Q: What does r²SCAN+rVV10 with HSE06 band edges give for the point defect V_{Te} in Ge2As2Te5 (P-3m1, #164) (site 2d at 1/3 2/3 0.41) (remark: further charges may be stable)?
A: The unpaired electrons (charge +2) is 0.00, the unpaired electrons (charge +1) is 1 and the unpaired electrons (charge 0) is 0.00.

Task: estimate the r²SCAN with HSE06 band edges result for the point defect N_{B} in Mg8B5N10I (Imma, #74) (site 8h at 0 0.04 0.65) (remark: further charges may be stable).
Answer: unpaired electrons (charge +2) 0.00, unpaired electrons (charge +1) 1 and unpaired electrons (charge 0) 0.00

Q: What does r²SCAN+rVV10 with HSE06 band edges give for the point defect Te_{i} in In2Te2Se (Cc, #9)?
A: The unpaired electrons (charge +2) is 0.00, the unpaired electrons (charge +1) is 1 and the unpaired electrons (charge 0) is 0.00.

Task: estimate the r²SCAN with HSE06 band edges result for the point defect V_{Zn} in Cd2ZnS3 (Imm2, #44) (remark: further charges may be stable).
Answer: unpaired electrons (charge +2) 0.00, unpaired electrons (charge -1) 1 and unpaired electrons (charge -2) 0.00

Q: What does r²SCAN with HSE06 band edges give for interstitial Li in Dy2O3 (Ia-3) (remark: further charges may be stable)?
A: The unpaired electrons (charge +1) is 0.00 and the unpaired electrons (charge 0) is 1.

Q: What does r²SCAN with HSE06 band edges give for C on O's site in CaCo2O4 (Pnma) (site 4c at 0.3 0.25 0.85) (remark: further charges may be stable)?
A: The unpaired electrons (charge 0) is 0.00 and the unpaired electrons (charge -1) is 1.

Task: estimate the r²SCAN with HSE06 band edges result for the point defect N_{O} in Y2(CO3)3 (I2_13, #199) (site 24c at 0.0 0.37 0.27).
Answer: unpaired electrons (charge +3) 0.00, unpaired electrons (charge +2) 1, unpaired electrons (charge +1) 0.00, unpaired electrons (charge 0) 1 and unpaired electrons (charge -1) 0.00

Task: estimate the r²SCAN with HSE06 band edges result for Te vacancy in Ba2CaTeO6 (Fm-3m) (remark: further charges may be stable).
Answer: unpaired electrons (charge +4) 0.00, unpaired electrons (charge +3) 1, unpaired electrons (charge +2) 0.00, unpaired electrons (charge 0) 0.00, unpaired electrons (charge -1) 1 and unpaired electrons (charge -2) 0.00